{"compound": "orthorhombic Cd4SeS3", "space_group": "Pmn21", "system": "antisite Se on the Cd sublattice (Se_Cd), 4b position, fractional coordinates 0.24, 0.66, 0.98", "method": "r2SCAN+rVV10 with HSE06 band edges", "remark": "further charges may be stable", "zero phonon line (electron capture at charge +1) [eV]": 1.37, "relaxation energy (electron capture at charge +1) [eV]": 0.54, "mean phonon energy (electron capture at charge +1) [meV]": 22, "lower bound on the Huang Rhys factor (electron capture at charge +1)": 24.9, "classical barrier to nonradiative capture (electron capture at charge +1) [eV]": 0.32, "emission peak if radiative (electron capture at charge +1) [eV]": 0.83}
{"compound": "MgO", "space_group": "Fm-3m", "system": "interstitial Au", "method": "HSE", "remark": "further charges may be stable", "zero phonon line (hole capture at charge 0) [eV]": 5.20, "relaxation energy (hole capture at charge 0) [eV]": 1.51, "mean phonon energy (hole capture at charge 0) [meV]": 56, "classical barrier to nonradiative capture (hole capture at charge 0) [eV]": 2.26, "emission peak if radiative (hole capture at charge 0) [eV]": 3.69, "emission width at 300 K (hole capture at charge 0) [eV]": 0.77}
{"compound": "monoclinic Pb2Ti3O8", "space_group": "C2/m", "system": "antisite Pb on the Ti sublattice (Pb_Ti), 4h site at (0, 0.26, 0.5)", "method": "r2SCAN+rVV10 with HSE06 band edges", "remark": "further charges may be stable", "zero phonon line (hole capture at charge -1) [eV]": 1.52, "relaxation energy (hole capture at charge -1) [eV]": 1.06, "mean phonon energy (hole capture at charge -1) [meV]": 48, "lower bound on the Huang Rhys factor (hole capture at charge -1)": 22.1, "classical barrier to nonradiative capture (hole capture at charge -1) [eV]": 0.05}
{"compound": "tetragonal LiScO2", "space_group": "I41/amd", "system": "Li interstitial (Li_i)", "method": "r2SCAN with HSE06 band edges", "remark": "further charges may be stable", "zero phonon line (hole capture at charge 0) [eV]": 5.27, "relaxation energy (hole capture at charge 0) [eV]": 0.98, "mean phonon energy (hole capture at charge 0) [meV]": 68, "lower bound on the Huang Rhys factor (hole capture at charge 0)": 14.4, "classical barrier to nonradiative capture (hole capture at charge 0) [eV]": 4.71, "emission peak if radiative (hole capture at charge 0) [eV]": 4.29}
{"compound": "monoclinic BaSi2O5", "system": "Cr at the Si position (Cr_Si), 8f (0.07, 0.11, 0.77)", "method": "r2SCAN with HSE06 band edges", "zero phonon line (hole capture at charge -1) [eV]": 4.38, "relaxation energy (hole capture at charge -1) [eV]": 1.77, "mean phonon energy (hole capture at charge -1) [meV]": 70, "lower bound on the Huang Rhys factor (hole capture at charge -1)": 25.4, "emission peak if radiative (hole capture at charge -1) [eV]": 2.60}
{"compound": "2H-MoSe2", "system": "Se interstitial (Se_i)", "method": "r2SCAN+rVV10 with HSE06 band edges", "remark": "further charges may be stable", "zero phonon line (hole capture at charge -2) [eV]": 1.14, "relaxation energy (hole capture at charge -2) [eV]": 0.11, "mean phonon energy (hole capture at charge -2) [meV]": 14, "lower bound on the Huang Rhys factor (hole capture at charge -2)": 7.8, "classical barrier to nonradiative capture (hole capture at charge -2) [eV]": 2.45, "emission peak if radiative (hole capture at charge -2) [eV]": 1.03}
{"compound": "pyrite-type CdS2", "space_group": "Pa-3", "system": "Cl on S's site", "method": "r2SCAN with HSE06 band edges", "remark": "further charges may be stable", "zero phonon line (electron capture at charge 0) [eV]": 1.61, "relaxation energy (electron capture at charge 0) [eV]": 0.63, "mean phonon energy (electron capture at charge 0) [meV]": 26, "lower bound on the Huang Rhys factor (electron capture at charge 0)": 24.0, "classical barrier to nonradiative capture (electron capture at charge 0) [eV]": 0.39, "emission peak if radiative (electron capture at charge 0) [eV]": 0.99}
{"compound": "chalcopyrite GaAlP2", "system": "antisite P on the Ga sublattice (P_Ga)", "method": "r2SCAN with HSE06 band edges", "zero phonon line (electron capture at charge +2) [eV]": 1.24, "relaxation energy (electron capture at charge +2) [eV]": 0.29, "mean phonon energy (electron capture at charge +2) [meV]": 37, "lower bound on the Huang Rhys factor (electron capture at charge +2)": 7.7, "classical barrier to nonradiative capture (electron capture at charge +2) [eV]": 0.79, "emission peak if radiative (electron capture at charge +2) [eV]": 0.95}